DFT results

We ran r²SCAN on CoY2LaSr (P4/mmm, No. 123) and found that its largest spin magnetic moment in an atom-centered sphere is 0.84 μB.
We ran r²SCAN on PtMoZrHf (P4mm, No. 99) and found that its formation energy per atom is -0.65 eV per atom.
We ran r2SCAN+rVV10 on monolayer MoSi2N4 on Y(0001) and found that its ideal work of separation (unrelaxed) is 0.773 J/m², its interfacial spacing is 2.509 angstrom, its contact work function is 3.168 eV and its vacuum level shift on adding the 2D layer is 0.132 eV.
We ran HSE06 on NpPtMg2O8 (Cmmm, No. 65) and found that its theoretical energy gap is 0.79 eV.